Simulation summary

r2SCAN meta-GGA gives Ga3MgSc in No. 63 an E_hull of 27 meV per atom, a cohesive energy (E_coh) of 3.27 eV per atom, a DOS at the Fermi level of 0.26 per eV per atom, an unrenormalised electronic heat capacity coefficient of 3.00 mJ/(mol K²) and a density of 5.13 g/cm3. r2SCAN meta-GGA predicts that CuGePd in No. 12 has an E_hull of 76 meV per atom, a cohesive energy (E_coh) of 4.16 eV per atom, a DOS at the Fermi level of 0.23 per eV per atom, an unrenormalised electronic heat capacity coefficient of 1.65 mJ/(mol K²) and a density of 9.33 g/cm3.